Fe2MnGeO6 (No. 146) by r²SCAN+U -> cell volume (hexagonal axes, 30 atoms) 306.0 Å³, volume per atom 10.20 Å³
Au4I3Cl (Cmm2) by rev-vdW-DF2 -> unit cell volume 487.2 Å³, number of atoms in the cell 16
TiZrCuO5 (No. 19) by r²SCAN+U -> volume of the unit cell (Z = 4) 355.2 Å³
NbYN2 (No. 194) by PBEsol -> cell volume (Z = 2) 95.16 Å³, volume per atom 11.89 Å³
VTaS5 (No. 6) by LDA -> cell volume V 135.0 Å³, number of formula units Z 1
Ag3CuNi2Sn2 (Pm) by r2SCAN -> cell volume V (Z = 1) 126.0 Å³, volume per atom 15.75 Å³
In2AgLiSe4 (No. 82) by HSE06 -> volume of the unit cell 437.1 Å³, number of atoms in the cell 16, volume per atom 27.32 Å³
RuNiSe4 (No. 14) by r2SCAN -> unit cell volume 216.5 Å³, number of formula units Z 2, volume per atom 18.04 Å³
NbAs (No. 109) by r2SCAN -> volume of the conventional unit cell (Z = 4) 140.5 Å³, volume per atom 17.56 Å³
InNaRb2Cl6 (No. 225) by r2SCAN -> cell volume V (Z = 4) 1131 Å³
SnBi2O5 (No. 15) by r2SCAN -> cell volume V 480.0 Å³, number of atoms in the cell 32, volume per atom 15.00 Å³
FeZnBi2Te5 (No. 164) by r²SCAN+rVV10 -> cell volume V 551.3 Å³, number of formula units Z 2
HfVNiB6 (Pmma) by r2SCAN -> unit cell volume 151.2 Å³, number of formula units Z 2
Zn2BaPAs (No. 156) by MACE-MPA-0 (machine-learned potential) -> unit-cell volume (5 atoms) 118.7 Å³, volume per atom 23.74 Å³
Cu3Pt (No. 65) by r2SCAN -> unit-cell volume (8 atoms) 101.1 Å³
NbO2 (Pbca) by PBEsol -> volume of the unit cell 254.4 Å³, number of atoms in the cell 24, volume per atom 10.60 Å³
W5Nb2Ta2 (No. 71) by r2SCAN -> cell volume V (Z = 2) 300.5 Å³
WIn3O6 (No. 6) by r2SCAN -> volume of the conventional unit cell (Z = 8) 1291 Å³
SnPtHo (No. 189) by r2SCAN -> volume of the unit cell 192.1 Å³, number of formula units Z 3, volume per atom 21.34 Å³
FeNi4 (Immm) by HSE06 -> volume of the conventional unit cell 113.2 Å³, number of formula units Z 2
RbK3Cl8F4 (No. 139) by r2SCAN -> cell volume 797.7 Å³, number of formula units Z 2, volume per atom 24.93 Å³
NbScC2 (No. 194) by r2SCAN -> volume of the conventional unit cell 94.16 Å³, number of atoms in the cell 8
Sr2AlNbO6 (Fm-3m) by HSE06 -> volume of the unit cell 469.2 Å³, number of atoms in the cell 40, volume per atom 11.73 Å³
CsCl-type TiRh by r2SCAN -> unit cell volume (Z = 1) 29.64 Å³, volume per atom 14.82 Å³